Simulation summary

Calculations on SnGeO₄ in No. 31 with MACE-MPA-0+D3(BJ) (machine-learned potential) yield a conventional cell volume of 131.4 Å³, a number of formula units Z of 2 and a volume per atom of 10.95 Å³.

Calculations on SmCuIn in No. 189 with r²SCAN yield a unit-cell volume of 195.7 Å³ and a number of atoms in the cell of 9.

With PBE0, we obtain for scacchite (MnCl2) in R-3m a cell volume (hexagonal axes) of 237.7 Å³ and a number of formula units Z of 3.

With PET-OMAD-S (machine-learned potential), we obtain for Ti2O3 in R-3c a volume of the conventional unit cell (hexagonal axes, 30 atoms) of 304.8 Å³ and a volume per atom of 10.16 Å³.

Calculations on Li₆AsPO₈ in No. 6 with MACE-MPA-0+D3(BJ) (machine-learned potential) yield a unit cell volume (16 atoms) of 162.4 Å³.

Calculations on WMoAl₁₀ in No. 149 with MACE-MPA-0 (machine-learned potential) yield a unit cell volume of 181.7 Å³ and a number of formula units Z of 1.

With GGA-PBEsol, we obtain for Nb₅Sb₄ in No. 87 a cell volume (18 atoms) of 372.6 Å³.

With EAM (force field), we obtain for Ni₅Cu₇ in No. 65 a unit cell volume (24 atoms) of 274.4 Å³.

With HSE, we obtain for NiRh₂Ga₃ in No. 123 a volume of the conventional unit cell (6 atoms) of 77.99 Å³ and a volume per atom of 13.00 Å³.

Calculations on Ba₂AgB₂O₆ in No. 12 with GGA-PBEsol yield a volume of the conventional unit cell (Z = 2) of 308.1 Å³ and a volume per atom of 14.00 Å³.

With PET-MAD-S 1.6 (machine-learned potential), we obtain for Hf₆C₅ in No. 12 a volume of the conventional unit cell of 299.3 Å³ and a number of formula units Z of 2.

Calculations on FePt₃Pd₃ in No. 8 with PET-OMat-S (machine-learned potential) yield a unit cell volume of 206.0 Å³ and a number of formula units Z of 2.